1. Sc2TeS in R3m, (01-15) surface, ending in Sc2S over Te: r²SCAN E_vac − EF 2.81 eV
2. BaThI6 in Cc: r2SCAN+rVV10 electric field gradient Vzz at Ba 4.70 ×10²¹ V/m², asymmetry parameter of the electric field gradient at Ba 0.65, Ba NQCC (absolute value) 26.8 MHz, highest-frequency Ba NQR line 14.3 MHz, electric field gradient Vzz at Th 7.82 ×10²¹ V/m², asymmetry parameter of the electric field gradient at Th 0.78
3. Ti2BN in Cmcm: r²SCAN plasma frequency 3.8 eV, rms Fermi velocity √⟨v_F²⟩ 0.39 ×10⁶ m/s, total density of states at EF (spin up + spin down) 0.37 per eV per atom, electron-phonon coupling parameter λep 0.37, transport EPC parameter 0.49, phonon energy at which the cumulative transport electron-phonon coupling reaches half its total 31 meV
4. CuNiV4O12 in C2: r2SCAN+U dNN(V–O) 1.64 Å, dNN(Cu–O) 1.97 Å, dNN(Ni–O) 1.98 Å